Computed values

Crystal, Symmetry, Case, Functional, Remark, Result
tetragonal Au₂CuPt, P4mm, -, DFT-r2SCAN, -, shear modulus G 36.9 GPa; E-modulus 104 GPa; Poisson's ratio σ 0.40; crystallographic density Dx 17.6 g/cm3; hydrostatic bulk modulus 179 GPa; A^U 1.2
TiWB3, Cmcm, (111) surface, DFT-r2SCAN, -, workfunction 4.49 eV
RaSr3Sn4O12, Amm2, -, DFT-r2SCAN, -, nearest-neighbour Sn–O distance 2.04 angstrom; nearest-neighbour Sr–O distance 2.56 angstrom; nearest-neighbour Ra–O distance 2.81 angstrom
monoclinic Pb₂GeS₄, P2₁/c, -, r²SCAN+rVV10, -, heat of formation -0.59 eV per atom
monoclinic PtV₅, C2/m, -, DFT-r2SCAN, -, D(EF) 0.65 per eV per atom
orthorhombic SrMn₃P₃O₁₂, Imma, -, r²SCAN+U and PBEsol+U, -, highest polar LO phonon frequency 1164 cm-1
monoclinic Zr₃SrBaO₈, Cm, -, DFT-HSE06, -, volume per atom 15.9 Å³/atom
triclinic V₂Hg₃O₆, P1̄, -, DD-r²SCANH with spin-orbit coupling, -, computed energy band gap 1.58 eV
monoclinic C₂H₅N₃O₃, Cc, external pressure of 1 GPa, r²SCAN+D3(BJ), -, effective mass of electrons 2.23 m0
Ba2RuSnO6, P4/mmm, -, PBEsol+DMFT, -, computed energy band gap 0.00 eV
tetragonal Al₂IrCo₂FeMn₂, P4̄m2, -, r²SCAN+SOC, -, mL(Ir) with spins along the a direction -0.037 Bohr magnetons
trigonal Sr₃SSe₂, P3̄m1, -, DFT-PBEsol, -, crystallographic density Dx 4.374 g/cm3; mean NN distance 3.049 angstrom; unit-cell edge length a 4.326 angstrom; c-axis length 10.61 angstrom; avg. NN distance at the Sr site (6 neighbors) 3.060 angstrom
monoclinic Y₄TeSe₅, C2/m, T/K = 300, r²SCAN+rVV10, -, v_median of heat carriers along the axis of smallest κ 1.1 km/s; median heat-carrier lifetime in the least thermally conductive direction 11 ps
monoclinic Bi₃Pd₇, C2/m, -, DFT-r2SCAN, -, Pd 4d PDOS at EF (states/eV/Pd atom) 0.35; Bi 6s PDOS at EF (states/eV/Bi atom) 0.072; Bi 6p PDOS at EF (states/eV/Bi atom) 0.51
C12H10BrN3O2S, P-1, -, r²SCAN+rVV10 shifted to the HSE06 gap, -, computed energy difference ΔE (absorption onset minus band gap) 0.13 eV; direct absorption onset at α = 10 μm⁻¹ 2.79 eV; direct absorption coefficient at 589 nm 0.00 per μm; ideal solar conversion efficiency of a 0.5 micron thick PV cell without phonon-assisted absorption 7.3 %
Sr2Ag2SbP, P-6m2, at 600 K, r²SCAN+rVV10, -, median mean free path of heat-carrying phonons 7.7 nm; median group velocity of heat-carrying phonons 2.1 km/s; median lifetime of heat-carrying phonons 3.6 ps
tetragonal Rh₄ULi₃, P4/mmm, -, DFT-r2SCAN, -, computed energy band gap 0.00 eV
ZrB₂(112̄0) (P6/mmm)/HfZrO₄(001) (P1̄) [baddeleyite (001)], -, -, r²SCAN+rVV10, -, shortest distance across the interface 1.44 angstrom; interfacial dipole shift -0.41 eV
monoclinic Sn₂In₃PdAg₂Cu₄, Pm, +3% [001] uniaxial strain, PET-MAD-S 1.6 (machine-learned potential), -, energy relative to the unstrained structure 3.312 meV atom⁻¹; uniaxial stress (tension positive) 1.886 GPa
Pm-3m ZrRu(100) on F-43m ZnTe(110), -, -, r²SCAN+rVV10, -, shortest distance across the interface 2.56 angstrom; interfacial dipole shift -0.830 eV
tetragonal Cu₃Ir, P4/nmm, -, DFT-r2SCAN, -, computed energy band gap 0.00 eV
monoclinic Zn₂Mg₂La, C2/m, -, LAK, doubtful: it includes the strain energy of another functional's geometry, heat of formation -0.18 eV per atom
orthorhombic SnSiN₂, Ima2, external pressure of 5 GPa, DFT-r2SCAN, -, unit-cell edge length a 5.434 angstrom; unit-cell parameter b 7.402 angstrom; c-axis length 4.861 angstrom; crystallographic density Dx 5.939 g/cm3; mean NN distance 1.864 angstrom; distance from nitrogen to the closest atom in its first coordination shell 1.711 angstrom
ZnSe(110) (F4̄3m)/PbZrO₃(001) (Pbam), -, -, r²SCAN+rVV10, -, ideal work of separation 0.668 J/m²; shortest distance across the interface 2.02 angstrom; interfacial dipole shift 1.72 eV